DFT results

Within DFT-r2SCAN, Ti5NbN6 [C2/m] is found to have an energy above hull of 33 meV/atom, a cohesive energy of 6.69 eV/atom, a states at Fermi level of 0.43 per eV per atom, an unenhanced Sommerfeld coefficient of 12.2 mJ/(mol K²) and a density of 5.94 g/cm³. La8Cu2In [C2/m] was studied in DFT-r2SCAN, where its energy above hull equals 22 meV/atom, its cohesive energy equals 3.97 eV/atom, its states at Fermi level equals 0.80 per eV per atom, its unenhanced Sommerfeld coefficient equals 20.8 mJ/(mol K²) and its density equals 6.60 g/cm³.